Simulation summary

Compound	Symmetry	Theory	Result
Zr6CAs5	C2/m	PBEsol	volume of the conventional unit cell 447.7 Å³; number of formula units Z 2
ZnSe	P4/nmm	PBE+D3(BJ)	cell volume V (Z = 2) 85.55 Å³; volume per atom 21.39 Å³
ZrPtSn	P-62m	PBEsol	cell volume V (9 atoms) 175.5 Å³; volume per atom 19.50 Å³
zirconium digermanide	Fddd	PBEsol	unit cell volume (24 atoms) 422.7 Å³
Au2RuMoO6	C2	r²SCAN	volume of the unit cell 297.2 Å³; number of atoms in the cell 20
KLaAl2Ge2	Pmm2	PBE	unit cell volume 153.2 Å³; number of atoms in the cell 6
HfZr3O8	C222	r²SCAN	cell volume V 342.4 Å³; number of atoms in the cell 24
simple cubic elemental bismuth	-	WC	unit-cell volume 33.61 Å³; number of atoms in the cell 1
Bi2NiHfO6	R3	r²SCAN	unit-cell volume (hexagonal axes) 399.6 Å³; number of formula units Z 3; volume per atom 13.32 Å³
Sn2CGe	P-4m2	LDA	unit cell volume (8 atoms) 164.5 Å³
CoPd2As6	Pbca	r²SCAN	volume of the unit cell (36 atoms) 622.8 Å³; volume per atom 17.30 Å³
Hf2Fe4SnC	P4/mmm	PET-OMat-S (machine-learned potential)	unit cell volume 105.1 Å³; number of formula units Z 1